Compound; Symmetry; Case; Theory; Remark; Formation energy [eV]
SrPb2O2Cl2; C2/m; point defect Sr_Pb⁰, vs. pure elements, 28 atoms/cell; mBEEF; doubtful: it includes the strain energy of another functional's geometry; -3.92
CoAl2; P4/mmm; neutral Al interstitial, 24-atom cell, Al-rich; DFT-PBEsol; -; 0.98
Ge3N4; P31c; neutral Ge vacancy, site 6c at 0.08 0.51 0, Ge-rich; DFT-r2SCAN; -; 6.49
La2N2Te; C2/c; neutral Te vacancy, Te-rich; DFT-r2SCAN; -; 3.20